First-principles data

With r2SCAN with HSE06 band edges, we obtain for chlorine replacing oxygen in Bi1 Mg2 O6 P1 (Pnma) (site 8d at 0.0 0.5 0.83) a 0–0 transition energy for hole capture starting from charge state 0 of 4.10 eV, a reorganization energy for hole capture by the q = 0 defect of 1.16 eV, an average phonon energy ⟨ħω⟩ for hole trapping at a defect of charge 0 of 42 meV, a lower bound on the Huang–Rhys factor S for hole capture in charge state 0 of 27.8, a classical NMP hole-capture barrier (initial charge state 0) of 1.87 eV and a luminescence band maximum for radiative capture of a hole by the defect with charge 0 of 2.95 eV.

With r2SCAN with HSE06 band edges, we obtain for an oxygen vacancy defect in As1 Cd2 Na3 O6 (C2/m) (site 4i at 0.29 0 0.7, in the growth that favours it most) (remark: further charges may be stable) a defect formation energy at mid-gap of 0.32 eV.